First-principles data

We ran r²SCAN+rVV10 with HSE06 band edges on the point defect Sb_Ge in cubic caesium hexachlorogermanate (Cs2GeCl6) in No. 225 (under the most favorable growth conditions for the defect) and found that its formation energy for EF in the middle of the band gap is 0.13 eV.
When triclinic Rb2Se3O7 in No. 2 is calculated with r²SCAN shifted to the HSE06 gap, the RI at 589 nm (20° from the c axis) is 1.69, the 589 nm refractive index along an indicatrix axis inclined at 20° to b is 1.81 and the refractive index at 589 nm for light polarized at 16° to a is 1.82.
We ran r²SCAN on cubic Ti2WCu in No. 225 and found that its DOS(EF) (with SOC) is 0.77 per eV per atom and its atomization energy per atom with SOC is 5.19 eV per atom.
We ran r²SCAN+U on the monoclinic In2V2O7(110) surface in No. 8 (terminated by O over V and, on the other side, terminated by O over O and V) and found that its γ_avg is 1.10 J m-2, its position of filled surface states above the valence band edge is 0.29 eV and its half the trace of the mean surface stress tensor (tensile positive) is 0.1 N/m.
We ran r²SCAN on tetragonal Ti2MoSi2 in No. 127 (remark: metallic, and in good metals electrons carry most of the heat) and found that its ratio of bulk modulus to shear modulus is 1.57, its longitudinal elastic wave velocity (vl) is 7.78 km/s, its speed of sound (transverse waves) is 4.57 km/s, its mean acoustic wave velocity is 5.06 km/s, its Debye temperature TD is 614 K and its κ_min is 1.6 W/m-K.
We ran GGA-PBEsol on tetragonal LaPdGa2Si in No. 107 and found that its frequency of the lowest Γ-point optical mode (negative values denote imaginary frequencies) is 98.59 1/cm, its phonon-limited basal-plane resistivity at 300 K is 23.75 μΩ-cm, its e-ph resistivity at 300 K (I ∥ c) is 23.01 μΩ-cm, its electron-phonon interaction constant lambda is 0.355 and its electronic mean free path ℓ at 300 K is 9.302 nm.
When a self-trapped electron in AgMgVO4 in Pnma is calculated with r²SCAN, the self-trapping energy is 0.63 eV, the depth of the level below the bottom of the conduction band is 1.46 eV, the lattice deformation energy is 0.83 eV and the hopping activation energy Ea is 0.26 eV.
We ran EAM (force field) on orthorhombic TaPt in No. 51 (uniaxial strain ∥ [001]: +1%) (remark: doubtful: it relaxed to a cell whose proportions differ from the given one's by over 8%) and found that its cell volume per atom is 16.7 Å3/atom.